Simulation summary

r²SCAN run on tetragonal Tm-Ru-Al compound Tm₂RuAl (No. 123) finished: formation energy = -0.55 eV/atom
r2SCAN+rVV10 run on CuZn(110) on PbWO4(001) (scheelite structure) finished: interfacial spacing d = 2.46 Å
r²SCAN run on orthorhombic Mg-Pd-Ga compound Mg₃Pd₃Ga₂ (No. 63), (001) surface, thickness t = 13.1 Å finished: vacuum work function = 4.34 eV
r²SCAN run on rhombohedral GaSb₃P₆O₂₄ (No. 146) (remark: signs depend on the cell's orientation) finished: electro-optical coefficient r33 = -0.15 pm/V, electro-optical coefficient r22 = 0.13 pm/V, electro-optical coefficient r51 = -0.10 pm/V, electro-optical coefficient r11 = -0.07 pm/V, electro-optical coefficient r13 = 0.04 pm/V, electro-optical coefficient r41 = -0.03 pm/V
r2SCAN+U run on wilhelmkleinite (ZnFe₂As₂O₁₀H₂), (011) surface, outermost layer O, subsurface a half layer of Zn and OH finished: position of filled surface states above the valence band edge = 0.71 eV, mean of the two principal surface stresses (tension positive) = 0.3 N/m
r2SCAN+U run on Sc₀.₂₅Bi₀.₇₅FeO₃ (No. 161), random solid solution finished: average Bi–O nearest-neighbor distance = 2.37 Å, average Sc–O nearest-neighbor distance = 2.18 Å
r²SCAN run on trigonal PtNaTeO₆ (No. 163) finished: DOS(EF) = 0.46 per eV per atom
r2SCAN+U run on monoclinic MoKP₂O₇ (No. 14) (remark: without LO-TO splitting) finished: highest phonon wavenumber at q = 0 (without LO–TO splitting) = 1255 cm-1
r2SCAN+rVV10 run on Cd3BeS4 (Pmn21) finished: average volume per atom = 21.8 Å³/atom
r2SCAN+U run on orthorhombic titanium vanadium oxide (Ti₂V₃O₁₀) (No. 31) (remark: without LO-TO splitting) finished: highest phonon wavenumber at q = 0 (without LO–TO splitting) = 818 cm-1
r2SCAN+rVV10 run on K2SiTe5 (I4/mcm) finished: nearest-neighbour bond length d(Si–Te) = 2.55 Å, closest Te–Te contact distance = 3.03 Å, nearest-neighbour bond length d(K–Te) = 3.48 Å, closest K–K contact distance = 3.82 Å
HSE run on tetragonal Ta-In compound Ta₄In (No. 87), (001) surface, thickness t = 5.2 Å finished: calculated Eg = 0.00 eV
r²SCAN run on hexagonal V-Co compound VCo₃ (No. 194), (0001) surface, thickness t = 18.0 Å (remark: doubtful) finished: near-Fermi-level density of states (DOS, window half-width ≈ 0.2 eV) = 0.629 states/eV per atom, spin polarisation near the Fermi level = -87.57 %, maximum site-projected spin moment = 1.743 μ_B
r2SCAN+SOC run on half-Heusler PtHoSb, negative charge carriers (e⁻) (remark: The undoped crystal's own electrons and holes change the coefficient by 10 μV/K or more up to 10¹⁸ per cm³ at 600 K and up to 10¹⁹ at 900 K, and the second set's often at heavier doping and lower temperature too. Those values hang on the gap, and on giving electrons and holes the same relaxation time. In the DFT code and without spin-orbit coupling, HSE06 gives these bands a gap of 0.74 eV) finished: maximum power factor per unit relaxation time (PF/τ) at 300 K = 22 ×10¹⁰ W/(m K² s), maximum power factor per unit relaxation time (PF/τ) at 600 K = 70 ×10¹⁰ W/(m K² s), maximum power factor per unit relaxation time (PF/τ) at 900 K = 120 ×10¹⁰ W/(m K² s)
r²SCAN run on MgHfZn6 (Amm2) finished: elastic stiffness constant C11 = 188 GPa, elastic stiffness constant C12 = 67.3 GPa, elastic stiffness constant C13 = 44.6 GPa, elastic stiffness constant C22 = 141 GPa, elastic stiffness constant C23 = 63.2 GPa, elastic stiffness constant C33 = 159 GPa
GGA-PBEsol run on cubic Rh-Sn compound RhSn₂ (No. 225) finished: C44 = 32.08 GPa, Poisson's ratio (Hill) = 0.364, longitudinal sound velocity vl (polycrystalline) = 4.230 km/s, S-wave velocity of the polycrystalline material = 1.954 km/s, Debye temperature (elastic) = 237.4 K
HSE06+D3(BJ) run on monoclinic niobium mercury iodide (NbHgI₄) (No. 12) finished: average volume per atom = 33.7 Å³/atom
r²SCAN run on tetragonal Hf-Zn compound Hf₂Zn (No. 139) finished: Vzz(Hf) = 1.60 ×10²¹ V/m², electric field gradient asymmetry η at the hafnium nucleus = 0.00, magnitude of e²qQ/h at the Hf site = 130 MHz, highest nuclear quadrupole resonance frequency of hafnium = 27.9 MHz, Vzz(Zn) = -1.22 ×10²¹ V/m², electric field gradient asymmetry η at the zinc nucleus = 0.00
r²SCAN run on monoclinic La-Ag-Al compound LaAgAl (No. 12) finished: La 5d PDOS at EF (states/eV/La atom) = 1.02, La 4f PDOS at EF (states/eV/La atom) = 0.092, Ag 4d PDOS at EF (states/eV/Ag atom) = 0.064, Al 3p PDOS at EF (states/eV/Al atom) = 0.55
r²SCAN run on tetragonal barium calcium boride (Ba₃CaB₂₄) (No. 123) finished: CIE 1976 lightness = 63, a* coordinate in CIELAB color space = -1, b* value = 1, CIELAB chroma = 1
BLYP run on orthorhombic Fe-Co-Pt-Ni compound Fe₃CoPtNi₇ (No. 47) finished: near-Fermi-level density of states (DOS, window half-width ≈ 0.4 eV) = 0.840 states/eV per atom, spin polarisation near the Fermi level = -59.00 %, maximum site-projected spin moment = 2.827 μ_B
r²SCAN run on Ni3InGa2 (P6/mmm) finished: occupation n_4s per Ga atom = 1.2, mean energy of the filled gallium 4s states measured from the Fermi level = -6.66 eV, occupation n_4p per Ga atom = 2.3, mean energy of the filled gallium 4p states measured from the Fermi level = -3.69 eV
r2SCAN+rVV10 run on monoclinic thallium lead protactinium selenide (Tl₂Pb₃PaSe₆) (No. 12) finished: formation energy = -0.86 eV/atom
r²SCAN run on BaAlSiH (P3m1) finished: max. polar LO freq. = 1364 cm-1